First-principles data

Calculations on LiMgPdSb in F-43m, No. 216 with DFT (r2SCAN) yield a convex hull distance ΔE_hull of 91 meV per atom, a cohesive energy per atom of 3.09 eV/atom, a Fermi-level density of states of 0.10 per eV per atom, a bare electronic specific heat coefficient γ of 0.92 mJ/(mol K²), a crystallographic density Dx of 6.27 g/cc and a formation energy with SOC of -0.606 eV/atom.
Calculations on SbZnZr4 in P4/mcc, No. 124 with DFT (r2SCAN) yield a convex hull distance ΔE_hull of 102 meV per atom, a cohesive energy per atom of 4.88 eV/atom, a Fermi-level density of states of 0.84 per eV per atom, a bare electronic specific heat coefficient γ of 11.82 mJ/(mol K²), a crystallographic density Dx of 7.13 g/cc and a formation energy with SOC of -0.417 eV/atom.
Calculations on La3Ag4In2 in C2/m with DFT (r2SCAN) yield a convex hull distance ΔE_hull of 38 meV per atom, a cohesive energy per atom of 3.54 eV/atom, a Fermi-level density of states of 0.76 per eV per atom, a bare electronic specific heat coefficient γ of 16.20 mJ/(mol K²) and a crystallographic density Dx of 7.71 g/cc.
With DFT (r2SCAN), we obtain for Ir5TiV2 in Pbam, No. 55 a convex hull distance ΔE_hull of 85 meV per atom, a cohesive energy per atom of 6.81 eV/atom, a Fermi-level density of states of 0.68 per eV per atom, a bare electronic specific heat coefficient γ of 12.88 mJ/(mol K²), a crystallographic density Dx of 16.31 g/cc and a formation energy with SOC of -0.607 eV/atom.
Calculations on BaLaPd4Sn2 in P-6m2, No. 187 with DFT (r2SCAN) yield a convex hull distance ΔE_hull of 38 meV per atom, a cohesive energy per atom of 4.40 eV/atom, a Fermi-level density of states of 0.62 per eV per atom, a bare electronic specific heat coefficient γ of 11.68 mJ/(mol K²), a crystallographic density Dx of 8.05 g/cc and a formation energy with SOC of -0.790 eV/atom.
With DFT (r2SCAN), we obtain for Ni4Fe4PdS8 in F-43m a convex hull distance ΔE_hull of 7 meV per atom, a cohesive energy per atom of 4.32 eV/atom, a Fermi-level density of states of 0.36 per eV per atom, a bare electronic specific heat coefficient γ of 14.6 mJ/(mol K²) and a crystallographic density Dx of 4.99 g/cc.
With DFT (r2SCAN), we obtain for Co8Y3Zr in R3m, No. 160 a convex hull distance ΔE_hull of 65 meV per atom, a cohesive energy per atom of 4.76 eV/atom, a Fermi-level density of states of 0.95 per eV per atom, a bare electronic specific heat coefficient γ of 26.8 mJ/(mol K²) and a crystallographic density Dx of 7.67 g/cc.
With DFT (r2SCAN), we obtain for AuP2Pd8 in C2/m, No. 12 a convex hull distance ΔE_hull of 15 meV per atom, a cohesive energy per atom of 4.30 eV/atom, a Fermi-level density of states of 0.44 per eV per atom, a bare electronic specific heat coefficient γ of 11.3 mJ/(mol K²), a crystallographic density Dx of 11.03 g/cc and a formation energy with SOC of -0.385 eV/atom.